r²SCAN gives Ti2NiPd (Pmm2) a principal EFG component Vzz at the Ni site of -1.14 ×10²¹ V/m², a η of the EFG at Ni of 0.18, a Ni quadrupolar coupling constant CQ (absolute value) of 4.47 MHz, a frequency of the uppermost Ni NQR line of 2.25 MHz, a principal EFG component Vzz at the Pd site of -1.23 ×10²¹ V/m² and a η of the EFG at Pd of 0.46.